| Formula | Space group | Functional | Remark | Bulk over shear modulus | Longitudinal sound speed [km/s] | Transverse sound speed [km/s] | Mean sound speed [km/s] | Debye temperature [K] | Minimum lattice thermal conductivity [W/(m K)] |
|---|---|---|---|---|---|---|---|---|---|
| RbMnO2 | P-1 | r2SCAN+U | - | 2.46 | 4.39 | 2.26 | 2.53 | 291 | 0.74 |
| Mg2Ga2Se3S2 | P-3m1 | r2SCAN+rVV10 | - | 1.72 | 4.25 | 2.43 | 2.70 | 287 | 0.65 |
| PtAu3 | C2/m | r2SCAN | metallic, and in good metals electrons carry most of the heat | 7.15 | 3.32 | 1.14 | 1.30 | 150 | 0.47 |
| C16H20Gd2O20S2 | P-1 | r2SCAN+rVV10 | - | 2.26 | 4.26 | 2.25 | 2.51 | 349 | 1.1 |
| CuV5O12 | C2 | r2SCAN+U | - | 2.18 | 5.70 | 3.04 | 3.40 | 428 | 1.2 |
| Mg2AuGa | P21/m | r2SCAN | metallic, and in good metals electrons carry most of the heat | 2.24 | 3.88 | 2.05 | 2.30 | 258 | 0.63 |
| Pd3Au5 | Cmmm | r2SCAN | metallic, and in good metals electrons carry most of the heat | 4.99 | 3.57 | 1.42 | 1.61 | 188 | 0.55 |
| terbium aluminum borate | R32 | r2SCAN | - | 2.28 | 8.64 | 4.55 | 5.08 | 727 | 2.3 |
| CaB5O7F3 | Cmc21 | r2SCAN | - | 1.20 | 6.24 | 3.92 | 4.32 | 591 | 1.7 |
| Sc2ZnIn | P4/mmm | r2SCAN | metallic, and in good metals electrons carry most of the heat | 1.75 | 4.98 | 2.83 | 3.15 | 344 | 0.80 |
| Mg2ZnAl | Amm2 | r2SCAN | metallic, and in good metals electrons carry most of the heat | 2.00 | 5.46 | 2.99 | 3.34 | 375 | 0.91 |
| CuMn2F9 | P-3m1 | r2SCAN+U | metallic, and in good metals electrons carry most of the heat | 2.38 | 6.99 | 3.63 | 4.06 | 506 | 1.4 |
| yttrium(III) sulfate | R-3c | r2SCAN | - | 2.65 | 5.27 | 2.64 | 2.96 | 342 | 0.88 |
| ScPdZnAl | F-43m | r2SCAN | metallic, and in good metals electrons carry most of the heat | 2.98 | 5.21 | 2.51 | 2.82 | 334 | 0.90 |
| orthorhombic yttrium indium oxide | - | r2SCAN | - | 2.60 | 6.21 | 3.13 | 3.51 | 446 | 1.3 |
| V6NiAu | Pm-3 | r2SCAN | metallic, and in good metals electrons carry most of the heat | 1.87 | 5.92 | 3.31 | 3.69 | 460 | 1.2 |
| C24H16Cu4N30 | P-1 | r2SCAN+rVV10 | - | 2.56 | 3.33 | 1.69 | 1.89 | 255 | 0.77 |
| LaMg4Pt | Pmma | r2SCAN | metallic, and in good metals electrons carry most of the heat | 2.04 | 4.11 | 2.23 | 2.49 | 258 | 0.58 |
| FeIr4CuGa2 | P4/mmm | r2SCAN | metallic, and in good metals electrons carry most of the heat | 2.54 | 4.95 | 2.52 | 2.82 | 353 | 0.98 |
| Ca2Pd7Al12 | P-6 | r2SCAN | metallic, and in good metals electrons carry most of the heat | 3.11 | 5.44 | 2.58 | 2.90 | 337 | 0.90 |
| Sc4Co2CuGa | R-3m | r2SCAN | metallic, and in good metals electrons carry most of the heat | 1.66 | 5.64 | 3.26 | 3.62 | 420 | 1.0 |
| YGe2 | Cmmm | r2SCAN | metallic, and in good metals electrons carry most of the heat | 1.84 | 4.72 | 2.65 | 2.94 | 315 | 0.72 |
| CrZn15 | P-6m2 | r2SCAN | metallic, and in good metals electrons carry most of the heat | 2.50 | 4.37 | 2.23 | 2.50 | 308 | 0.84 |
| Sn5Sb4Se | I4/mmm | r2SCAN+rVV10 | metallic, and in good metals electrons carry most of the heat | 2.03 | 3.81 | 2.07 | 2.31 | 227 | 0.48 |
| Sr2YFeO5 | Cmc21 | r2SCAN+U | - | 1.76 | 5.79 | 3.29 | 3.66 | 448 | 1.2 |
| beta-calcium nitride | - | r2SCAN | - | 1.87 | 6.97 | 3.89 | 4.33 | 491 | 1.2 |
| Rb5Hg3F12 | P-62m | r2SCAN | metallic, and in good metals electrons carry most of the heat | 2.81 | 3.02 | 1.48 | 1.67 | 184 | 0.46 |
| Sn4Se3S | Pm | r2SCAN+rVV10 | - | 1.54 | 3.16 | 1.86 | 2.06 | 206 | 0.43 |
| LaY2Co6 | P6/mmm | r2SCAN | metallic, and in good metals electrons carry most of the heat | 2.23 | 4.82 | 2.55 | 2.85 | 322 | 0.80 |
| CsHg2 | Imma | r2SCAN | metallic, and in good metals electrons carry most of the heat | 2.85 | 1.50 | 0.73 | 0.83 | 73 | 0.15 |
| Ba6Sb2AsN | P21/c | r2SCAN+rVV10 | - | 2.46 | 3.19 | 1.64 | 1.83 | 162 | 0.32 |
| ZrIrPdGa | I-4m2 | r2SCAN | metallic, and in good metals electrons carry most of the heat | 3.47 | 4.74 | 2.16 | 2.44 | 288 | 0.79 |